DFT results

Crystal; System; Method; S (p-type, 10²¹ cm⁻³, 900 K, constant τ) [μV K⁻¹]; Hole conductivity effective mass at p = 10²¹ cm⁻³ and 900 K [m₀]; Fermi surface complexity factor at a hole concentration of 10²¹ cm⁻³ and 900 K; (S²σ)_max for hole doping (CRTA, τ = 10 fs, T = 900 K) [μW/(cm K²)]; (S²σ)_max for hole doping along the highest-PF axis (CRTA, τ = 10 fs, T = 900 K) [μW/(cm K²)]; Thermoelectric power factor (PF) anisotropy ratio, best/worst axis, with hole doping optimised for the best axis (T = 900 K)
B1 LiCl; temperature: 900, bands: hse06, doping: 21; Boltzmann transport at a constant relaxation time (r²SCAN's bands fitted to HSE06's, with spin-orbit coupling); 294; 2.07; 6.2; 117.4; 117.4; 1.0